Calculated properties

SrNdZnTaO6 [F-43m] by GGA-PBE (remark: not the ground state) → unit cell volume 520.5 Å³, number of formula units Z 4
Ru3Rh [R-3m] by MACE-MPA-0 (machine-learned potential) → unit cell volume (hexagonal axes) 168.8 Å³, number of formula units Z 3
CoNiCu10 [C2/m] by r2SCAN+rVV10 → unit cell volume 269.4 Å³, number of formula units Z 2, volume per atom 11.22 Å³
HfMnPd2 [Fm-3m] by r²SCAN → unit-cell volume (16 atoms) 266.2 Å³, volume per atom 16.64 Å³
C12H16Br4CuN2 [P-1] by r2SCAN+rVV10 → unit cell volume 854.0 Å³, number of atoms in the cell 70
K3ZnF6 [P-1] by GGA-PBEsol → conventional cell volume (10 atoms) 163.5 Å³, volume per atom 16.35 Å³
NaMnTe2 [Pc] by r²SCAN → volume of the conventional unit cell 247.0 Å³, number of formula units Z 2, volume per atom 30.87 Å³
Ca2GeO4 [P21/c] by rigid-ion Morse (force field) → volume of the unit cell 404.9 Å³, number of formula units Z 4, volume per atom 14.46 Å³